Hf3 O10 Sr4 (I4/mmm), P = 15 GPa / DFT-r2SCAN / volume per atom: 13.3 Å³/atom
Si (110)–La2Sn5 interface / DFT-r2SCAN / interfacial energy: 0.55 J m⁻²
Ge3 In2 Sb2 (Pm), non-spin-polarized / r²SCAN+rVV10 / density: 5.54 g/cm³ / cohesive energy E_c: 3.34 eV per atom / DOS(E_F): 0.007 per eV per atom
Eu1 I2 (Pnma) / r²SCAN+rVV10 / conduction-band density-of-states effective mass: 0.49 mₑ / effective DOS N_c (T = 300 K): 8.5e+18 cm⁻³ / gap to the next-higher conduction band in the same spin channel: 0.10 eV / separation between the spin-up and spin-down conduction band minima: 0.50 eV / hole density-of-states effective mass: 22 mₑ / effective density of states in the valence band at 300 K: 2.6e+21 cm⁻³